hybrid DFT (HSE06) predicts that a (100)-oriented orthorhombic Fe$_2$CoNi$_3$ surface in Cmmm, No. 65 (6.9 Å film) has a density of states within about 0.2 eV of the Fermi energy of 0.258 states/eV per atom and a maximum atom-resolved spin moment of 3.390 Bohr magnetons.